First-principles data

Mg14CoFeO16 [Pmmm] was studied in r2SCAN+U, where its energy above the ground-state hull equals 10 meV/atom and its ρ equals 3.93 g/cc.
Within DFT-r2SCAN, Ca2CuIrO6 [C2/m] is found to have an energy above the ground-state hull of 53 meV/atom, an energy of cohesion of 5.02 eV/atom, a ρ of 6.05 g/cc and a formation enthalpy with spin-orbit coupling of -1.810 eV/atom.
Within r2SCAN+U+rVV10, Cs2SrTiCl6 [Fm-3m] is found to have an energy above the ground-state hull of 11 meV/atom and a ρ of 3.32 g/cc.
Ni(NH3)2Cl2 [C2/m] was studied in r2SCAN+U+rVV10, where its energy above the ground-state hull equals 0.0 meV/atom and its ρ equals 2.39 g/cc.
Within r2SCAN+rVV10, SrCdBiI [R-3m] is found to have an energy above the ground-state hull of 13 meV/atom, an energy of cohesion of 2.84 eV/atom, a ρ of 6.00 g/cc and a formation enthalpy with spin-orbit coupling of -1.001 eV/atom.
Within r2SCAN+rVV10, C16H32CoN2O16P4 [P-1] is found to have an energy above the ground-state hull of 70 meV/atom, an energy of cohesion of 4.64 eV/atom and a ρ of 1.72 g/cc.
BaYGe4N7 [P63mc] was studied in DFT-r2SCAN, where its energy above the ground-state hull equals 0.0 meV/atom, its energy of cohesion equals 4.96 eV/atom and its ρ equals 5.80 g/cc.
K4PdAs2S8 [P-1] was studied in r2SCAN+rVV10, where its energy above the ground-state hull equals 0.0 meV/atom, its energy of cohesion equals 3.44 eV/atom and its ρ equals 2.82 g/cc.